{"compound": "Mg3ZnO4", "space_group": "Pm-3m", "system": "-3% biaxial strain in the (001) plane", "method": "PBEsol on HSE06 bands + SOC", "300 K electron mobility averaged over x, y and z [cm²/Vs]": 234.2, "average electron mobility μe parallel to the strain plane at 300 K [cm²/Vs]": 244.8, "μe,⊥(300 K) along the strain-plane normal [cm²/Vs]": 212.9}
{"compound": "rhombohedral ordered Sc0.5Al0.5N", "space_group": "R3m", "system": "ε_[1-100] = -0.5%, uniaxial", "method": "PBEsol on HSE06 bands + SOC", "300 K electron mobility averaged over x, y and z [cm²/Vs]": 33.81, "electron mobility parallel to the applied stress at 300 K [cm²/Vs]": 26.90, "mean electron mobility transverse to the applied stress at 300 K [cm²/Vs]": 37.27}
{"compound": "tetragonal ordered Sc0.5In0.5N", "space_group": "P-4m2", "method": "PBEsol on HSE06 bands + SOC", "300 K electron mobility averaged over x, y and z [cm²/Vs]": 595.3, "ab-plane electron mobility μe at T = 300 K [cm²/Vs]": 644.6, "μe,∥c (300 K) [cm²/Vs]": 496.7, "average electron mobility μe parallel to the strain plane at 300 K [cm²/Vs]": 644.6, "μe,⊥(300 K) along the strain-plane normal [cm²/Vs]": 496.7, "directionally averaged hole mobility at 300 K [cm²/Vs]": 43.73}
{"compound": "cubic BAs", "space_group": "F-43m", "system": "+0.8% uniaxial strain along [001]", "method": "PBEsol on HSE06 bands + SOC", "300 K electron mobility averaged over x, y and z [cm²/Vs]": 1588, "electron mobility parallel to the applied stress at 300 K [cm²/Vs]": 2200, "mean electron mobility transverse to the applied stress at 300 K [cm²/Vs]": 1282, "directionally averaged hole mobility at 300 K [cm²/Vs]": 3088, "μh along the stress axis at 300 K [cm²/Vs]": 3162, "mean hole mobility transverse to the applied stress at 300 K [cm²/Vs]": 3051}
{"compound": "sphalerite-type cadmium telluride", "system": "-2% isotropic strain within the (001) plane", "method": "PBEsol on HSE06 bands + SOC", "300 K electron mobility averaged over x, y and z [cm²/Vs]": 1330, "average electron mobility μe parallel to the strain plane at 300 K [cm²/Vs]": 1335, "μe,⊥(300 K) along the strain-plane normal [cm²/Vs]": 1321, "directionally averaged hole mobility at 300 K [cm²/Vs]": 160.9, "mean mobility of holes parallel to the strained plane at 300 K [cm²/Vs]": 182.0, "μh (300 K, perpendicular to the strained plane) [cm²/Vs]": 118.7, "experimental value": "CdTe (F-43m): hole mobility = 100 cm²/(V s) (300 K, undoped); unstrained CdTe (F-43m): electron mobility = 1050 cm²/(V s) (300 K, low field)"}
{"compound": "tetragonal barium trisulfide", "space_group": "P-421m", "system": "-2% isotropic strain within the (110) plane", "method": "PBEsol on HSE06 bands + SOC", "300 K electron mobility averaged over x, y and z [cm²/Vs]": 28.37, "average electron mobility μe parallel to the strain plane at 300 K [cm²/Vs]": 19.55, "μe,⊥(300 K) along the strain-plane normal [cm²/Vs]": 46.01}
{"compound": "wurtzite indium(III) nitride", "system": "+4.5% isotropic strain within the (0001) plane", "method": "PBEsol on HSE06 bands + SOC", "300 K electron mobility averaged over x, y and z [cm²/Vs]": 5257, "average electron mobility μe parallel to the strain plane at 300 K [cm²/Vs]": 5794, "μe,⊥(300 K) along the strain-plane normal [cm²/Vs]": 4183, "directionally averaged hole mobility at 300 K [cm²/Vs]": 83.60, "mean mobility of holes parallel to the strained plane at 300 K [cm²/Vs]": 46.83, "μh (300 K, perpendicular to the strained plane) [cm²/Vs]": 157.1, "experimental value": "InN (wurtzite, P63mc): electron mobility = 3200 cm²/(V s) (298 K, low doping); unstrained InN (wurtzite, P63mc): hole mobility = 30 cm²/(V s) (300 K)"}
{"compound": "zinc-blende beryllium sulphide", "space_group": "F-43m", "system": "ε_[111] = +1.5%, uniaxial", "method": "PBEsol on HSE06 bands + SOC", "300 K electron mobility averaged over x, y and z [cm²/Vs]": 531.0, "electron mobility parallel to the applied stress at 300 K [cm²/Vs]": 539.8, "mean electron mobility transverse to the applied stress at 300 K [cm²/Vs]": 526.6, "directionally averaged hole mobility at 300 K [cm²/Vs]": 173.1, "μh along the stress axis at 300 K [cm²/Vs]": 80.48, "mean hole mobility transverse to the applied stress at 300 K [cm²/Vs]": 219.5}
{"compound": "tetragonal BAlN2", "space_group": "P-4m2", "method": "PBEsol on HSE06 bands + SOC", "remark": "doubtful", "300 K electron mobility averaged over x, y and z [cm²/Vs]": 661.4, "ab-plane electron mobility μe at T = 300 K [cm²/Vs]": 775.5}
{"compound": "2H-SiC", "space_group": "P63mc", "method": "PBEsol on HSE06 bands + SOC", "300 K electron mobility averaged over x, y and z [cm²/Vs]": 1583, "ab-plane electron mobility μe at T = 300 K [cm²/Vs]": 1309, "μe,∥c (300 K) [cm²/Vs]": 2130, "average electron mobility μe parallel to the strain plane at 300 K [cm²/Vs]": 1309, "μe,⊥(300 K) along the strain-plane normal [cm²/Vs]": 2130, "directionally averaged hole mobility at 300 K [cm²/Vs]": 134.5, "experimental value": "SiC (4H): electron mobility = 1000 cm²/(V s) (bulk mobility, upper value); SiC (4H, P63mc): electron mobility = 1000 cm²/(V s) (in the basal plane), electron mobility = 1000 cm²/(V s) (along c, 298 K, light doping, 1e14 cm-3); SiC (phase not stated): hole mobility = 40 cm²/(V s) (300 K, drift mobility, highest value obtained)"}
{"compound": "tetragonal ordered Ga0.5Al0.5P", "space_group": "P-4m2", "method": "PBEsol on HSE06 bands + SOC", "300 K electron mobility averaged over x, y and z [cm²/Vs]": 233.6, "ab-plane electron mobility μe at T = 300 K [cm²/Vs]": 183.6, "μe,∥c (300 K) [cm²/Vs]": 333.8, "directionally averaged hole mobility at 300 K [cm²/Vs]": 134.7, "hole mobility perpendicular to the c axis at 300 K [cm²/Vs]": 137.3, "μh along c at 300 K [cm²/Vs]": 129.4}
{"compound": "trigonal MgZn2O3", "space_group": "P3m1", "method": "PBEsol on HSE06 bands + SOC", "300 K electron mobility averaged over x, y and z [cm²/Vs]": 209.6, "ab-plane electron mobility μe at T = 300 K [cm²/Vs]": 208.0, "μe,∥c (300 K) [cm²/Vs]": 212.6, "electron mobility parallel to the applied stress at 300 K [cm²/Vs]": 212.6, "mean electron mobility transverse to the applied stress at 300 K [cm²/Vs]": 208.0}